* Ca$_{3}$GaSn$_{12}$ (P4/mmm): r2SCAN meta-GGA Fermi-level DOS including spin-orbit effects 0.39 per eV per atom
* Al$_{2}$HfPd (P4/mmm): r2SCAN meta-GGA Fermi-level DOS including spin-orbit effects 0.27 per eV per atom
* Rh$_{2}$RuSc$_{4}$Sn (R$\bar{3}$m): r2SCAN meta-GGA Fermi-level DOS including spin-orbit effects 0.37 per eV per atom
* Fe$_{2}$Te$_{2}$Y$_{7}$ (Imm2): r2SCAN meta-GGA Fermi-level DOS including spin-orbit effects 0.34 per eV per atom
* AgAlAuY (F$\bar{4}$3m): r2SCAN meta-GGA Fermi-level DOS including spin-orbit effects 0.36 per eV per atom
* Mg$_{2}$PtSn (P6$_{3}$/mmc): r2SCAN meta-GGA Fermi-level DOS including spin-orbit effects 0.17 per eV per atom
* As$_{2}$IrLa (R$\bar{3}$m): r2SCAN meta-GGA Fermi-level DOS including spin-orbit effects 0.002 per eV per atom
* CePaSe4 (P4/mmm): r²SCAN+rVV10 Fermi-level DOS including spin-orbit effects 0.62 per eV per atom
* Sn$_{2}$SrZn$_{2}$ (P4/nmm): r2SCAN meta-GGA Fermi-level DOS including spin-orbit effects 0.22 per eV per atom
* Al$_{3}$Hf$_{2}$N$_{3}$Zr$_{4}$ (C2/c): r2SCAN meta-GGA Fermi-level DOS including spin-orbit effects 0.35 per eV per atom, E$_{coh}$ (SOC) 6.16 eV atom⁻¹
* BiCSc$_{2}$ (R$\bar{3}$m): r2SCAN meta-GGA Fermi-level DOS including spin-orbit effects 0.29 per eV per atom
* Au$_{4}$Ir$_{3}$La$_{8}$Pd (R$\bar{3}$m): r2SCAN meta-GGA Fermi-level DOS including spin-orbit effects 0.55 per eV per atom
* AuIr$_{4}$Sc$_{5}$ (P4/mmm): r2SCAN meta-GGA Fermi-level DOS including spin-orbit effects 0.24 per eV per atom
* Ti4TaFe5 (P4/mmm): r2SCAN meta-GGA Fermi-level DOS including spin-orbit effects 0.41 per eV per atom, E$_{coh}$ (SOC) 5.09 eV atom⁻¹
* Pt2CuZn6 (C2/m): r2SCAN meta-GGA Fermi-level DOS including spin-orbit effects 0.25 per eV per atom, E$_{coh}$ (SOC) 2.91 eV atom⁻¹
* CaAu3 (P63/mmc): r2SCAN meta-GGA Fermi-level DOS including spin-orbit effects 0.38 per eV per atom